r2SCAN+U gives monoclinic Ni4TiGeO8 (Cm) a volume of 10.3 Å³ per atom.

r2SCAN gives tetragonal CaMg4Cu2 (P4_2/mnm) a volume of 20.9 Å³ per atom.